Calculated properties

GaTaC2 (P63mc) / SevenNet-l3i5 (machine-learned potential) / unit-cell volume (Z = 2): 106.0 Å³
CuGaCl4 (C2/m) / PBE+D3(BJ) / unit-cell volume: 253.3 Å³ / number of atoms in the cell: 12 / volume per atom: 21.11 Å³
MnRu2Ga2Ge2 (I41, No. 80) / r2SCAN meta-GGA / unit-cell volume (28 atoms): 467.9 Å³
FeTaO4 (I41md, No. 109) / r2SCAN+rVV10 / unit-cell volume: 264.0 Å³ / number of atoms in the cell: 24
Y4Sn2N (I4/mmm) / r2SCAN+SOC / unit-cell volume: 351.6 Å³ / number of formula units Z: 2
GaN / GFN1-xTB (tight binding) / unit-cell volume: 51.83 Å³ / number of atoms in the cell: 4 / volume per atom: 12.96 Å³
ScPt (Cmcm) / r2SCAN meta-GGA / unit-cell volume: 148.6 Å³ / number of atoms in the cell: 8 / volume per atom: 18.58 Å³
AgBrCl2 (R-3m, No. 166) / r2SCAN+rVV10 / unit-cell volume (hexagonal axes, Z = 3): 318.6 Å³
CsV3O8 (P21/m) / r2SCAN+rVV10 / unit-cell volume (24 atoms): 341.0 Å³ / volume per atom: 14.21 Å³
Sr2Bi2O7 (C2/m) / PET-OMat-S (machine-learned potential) / unit-cell volume: 445.8 Å³ / number of atoms in the cell: 22 / volume per atom: 20.26 Å³
SrCaTi2O6 (P4/mmm, No. 123) / DFT (PBE) / unit-cell volume: 119.6 Å³ / number of formula units Z: 1 / volume per atom: 11.96 Å³
CeLaZn4 (Imm2, No. 44) / DFT (PBEsol) / unit-cell volume (12 atoms): 245.7 Å³
CdBiO2Cl (P21/m, No. 11) / optB86b-vdW / unit-cell volume (Z = 2): 190.5 Å³ / volume per atom: 19.05 Å³
orthorhombic ZnSnN2 (Pna21, No. 33) / r2SCAN meta-GGA / unit-cell volume (Z = 4): 215.5 Å³
Ba2TiMnSb4 (I-4m2, No. 119) / DFT (PBEsol) (remark: doubtful) / unit-cell volume: 471.7 Å³ / number of formula units Z: 2
Ta5W (P-3m1) / SevenNet-l3i5 (machine-learned potential) / unit-cell volume: 108.0 Å³ / number of atoms in the cell: 6
NiIrGe (P4/nmm, No. 129) / DFT (PBE) / unit-cell volume: 81.98 Å³ / number of formula units Z: 2 / volume per atom: 13.66 Å³
Ru2Ag2Co (R3m, No. 160) / MACE-MPA-0 (machine-learned potential) / unit-cell volume (hexagonal axes, Z = 3): 223.8 Å³ / volume per atom: 14.92 Å³
Ba4MgSbO8 (Cmmm, No. 65) / r2SCAN meta-GGA / unit-cell volume: 448.6 Å³ / number of atoms in the cell: 28 / volume per atom: 16.02 Å³
CaCd2As2 (P-3m1) / r2SCAN+rVV10 / unit-cell volume: 119.2 Å³ / number of atoms in the cell: 5 / volume per atom: 23.84 Å³
RbCaCl3 (Pm-3m) / PET-MAD-S 1.6 (machine-learned potential) / unit-cell volume (5 atoms): 154.9 Å³ / volume per atom: 30.98 Å³
K2CoI4 (P21/m, No. 11) / DFT (PBEsol) / unit-cell volume (14 atoms): 546.3 Å³ / volume per atom: 39.02 Å³
ScPb2TaO6 (Amm2, No. 38) / SevenNet-0+D3(BJ) (machine-learned potential) / unit-cell volume (20 atoms): 277.5 Å³
Se (Pm-3m, No. 221) / rSCAN / unit-cell volume: 22.24 Å³ / number of atoms in the cell: 1
CaCu5-type YCu5 (P6/mmm) / MACE-MPA-0 (machine-learned potential) / unit-cell volume: 90.98 Å³ / number of formula units Z: 1
Na2Be4SiAs2 (I4/mmm, No. 139) / HSEsol / unit-cell volume (Z = 2): 275.0 Å³ / volume per atom: 15.28 Å³
Fe3Al2B2 (Cmmm) / r2SCAN meta-GGA / unit-cell volume (Z = 2): 140.0 Å³
Nb2VB6 (P6/mmm, No. 191) / r2SCAN meta-GGA / unit-cell volume (Z = 1): 79.74 Å³
PbGeTe4 (I422, No. 97) / MACE-MPA-0 (machine-learned potential) / unit-cell volume (12 atoms): 374.5 Å³ / volume per atom: 31.21 Å³
SiC7 (P-43m) / Tersoff (force field) / unit-cell volume: 53.87 Å³ / number of formula units Z: 1
Ta5Al (Cmmm, No. 65) / HSE06 hybrid DFT / unit-cell volume: 212.3 Å³ / number of atoms in the cell: 12 / volume per atom: 17.69 Å³
HfO2 (P-3m1, No. 164) / r2SCAN+rVV10 / unit-cell volume: 41.07 Å³ / number of atoms in the cell: 3 / volume per atom: 13.69 Å³